First-principles data

Task: estimate the r2SCAN meta-GGA result for orthorhombic Ba$_2$LuMn$_3$O$_7$ (Pmmm) (remark: another spin order may be lower).
Answer: net magnetic moment per formula unit 12.78 μB